First-principles data

Within r2SCAN+rVV10, amorphous Te35Sb33Se32 (remark: a learned potential made the glass) is found to have a density (d) of 5.580 g/cm³, an E of 20.6 GPa, an average coordination number Z of 2.64, a mean bond distance of 2.774 Å and a formation energy per atom (E_form) of -0.0796 eV/atom. RbTlSe (R3m) was studied in r²SCAN, where its theoretical density equals 5.420 g/cm³, its nearest-neighbor distance averaged over all atoms equals 3.118 Å, its cell length a equals 4.587 Å, its lattice parameter c equals 18.61 Å and its ⟨d⟩ from the Se site to its 6 NNs equals 3.177 Å. amorphous Mo72Al28 was studied in r²SCAN (remark: a learned potential made the glass; some cells are partly ordered), where its mass per unit volume equals 8.09 g/cm³. Within r²SCAN, In2Ti4N5 (P-3m1) is found to have a theoretical density of 5.96 g/cm³, a cohesive energy per atom of 5.70 eV/atom and an electronic density of states at the Fermi level N(E_F) of 0.279 per eV per atom. Within r²SCAN, FeCo5 (P-62m) is found to have a theoretical density of 8.93 g/cm³, an energy above the convex hull of competing phases of 131 meV atom⁻¹, a cohesive energy per atom of 4.66 eV/atom and an electronic density of states at the Fermi level N(E_F) of 1.13 per eV per atom. AgAlSnS4 (P4_122) was studied in r²SCAN, where its theoretical density equals 4.38 g/cm³, its energy above the convex hull of competing phases equals 16 meV atom⁻¹ and its cohesive energy per atom equals 3.79 eV/atom. Within GGA-PBEsol, ThBeB3 (P4/mbm) is found to have a theoretical density of 7.73 g/cm³, an energy above the convex hull of competing phases of 64 meV atom⁻¹ and an electronic density of states at the Fermi level N(E_F) of 0.19 per eV per atom. Within r²SCAN, Bi3ScO6 (R-3) is found to have a theoretical density of 7.95 g/cm³, an energy above the convex hull of competing phases of 58 meV atom⁻¹ and a cohesive energy per atom of 4.64 eV/atom.